DFT results

Crystal & Symmetry & Theory & Result \\
\hline
CaGa$_{2}$P$_{2}$O$_{7}$ & R32 & HSE06 & cell volume V (hexagonal axes) 534.2 Å³; number of formula units Z 3 \\
Li2SrSiO4 & P3121 & r2SCAN & cell volume V 270.7 Å³; number of formula units Z 3; volume per atom 11.28 Å³ \\
Hf$_{2}$PdIr & Fm$\bar{3}$m & PBEsol & cell volume 277.3 Å³; number of formula units Z 4; volume per atom 17.33 Å³ \\
Pb5SeTe4 & R3m & HISS & conventional cell volume (hexagonal axes) 1321 Å³; number of formula units Z 3; volume per atom 44.05 Å³ \\